When CoLiO4P in C2/c is calculated with r²SCAN+U (remark: without LO-TO splitting), the highest-frequency Γ mode without LO–TO splitting is 1111 cm^-1. We ran HSE12 on Au6BSn2 in Fm-3m (remark: without LO-TO splitting) and found that its highest-frequency Γ mode without LO–TO splitting is 414 cm^-1. We ran r²SCAN+rVV10 on BaBiMg2Sb in P3m1 (remark: without LO-TO splitting) and found that its highest-frequency Γ mode without LO–TO splitting is 241 cm^-1. We ran DFT (r2SCAN) on CaCr2Se4 in P2/m (remark: without LO-TO splitting) and found that its highest-frequency Γ mode without LO–TO splitting is 280 cm^-1. When Ag2BaGeS2Se2 in C2 is calculated with r²SCAN+rVV10 (remark: has imaginary modes; without LO-TO splitting), the highest-frequency Γ mode without LO–TO splitting is 383 cm^-1. When LaO9P3 in C222_1 is calculated with DFT (r2SCAN) (remark: without LO-TO splitting), the highest-frequency Γ mode without LO–TO splitting is 1267 cm^-1. When AlN2Sc in R-3m (at 10 gigapascals) is calculated with PET-OMAD-S (machine-learned potential) (remark: without LO-TO splitting), the highest-frequency Γ mode without LO–TO splitting is 689 cm^-1. We ran DFT (r2SCAN) on AlYZn in P6_3/mmc (remark: has imaginary modes; without LO-TO splitting) and found that its highest-frequency Γ mode without LO–TO splitting is 304 cm^-1.